DFT results

B2 lead selenide by r²SCAN+rVV10 -> volumetric elastic modulus 57 GPa; vs experiment: PbSe (cubic, Fm-3m): bulk modulus = 47.7 GPa (from single-crystal elastic constants)
Bi4Ti3O12 [I4/mmm] by r2SCAN -> volumetric elastic modulus 140 GPa
SiO2 [Ibam] by r2SCAN -> volumetric elastic modulus 29 GPa; vs experiment: SiO2 (amorphous, fused silica): bulk modulus = 37 GPa (298 K, adiabatic)
Ca₃CoMnO₆ [C2/c] by r²SCAN+U -> volumetric elastic modulus 135 GPa